Calculations on lanthanum hexaboride (LaB6) (Pm-3m) with DFT (PBEsol) yield a unit cell volume (Z = 1) of 71.05 Å³ and a volume per atom of 10.15 Å³.